First-principles data

FeCo4ZnGa2 (P4/mmm, #123) was studied in SevenNet-l3i5 (machine-learned potential), where its conventional cell volume equals 94.95 Å³ and its number of atoms in the cell equals 8.

Within MACE-MPA-0 (machine-learned potential), HfNbN (P4/nmm) is found to have a unit-cell volume (Z = 2) of 83.60 Å³.

Within r²SCAN, NdPdZn (P-62m, #189) is found to have a unit cell volume (9 atoms) of 187.6 Å³.

ZnCo4O5 (I-4, #82) was studied in PBE+U, where its volume of the unit cell (Z = 2) equals 245.2 Å³.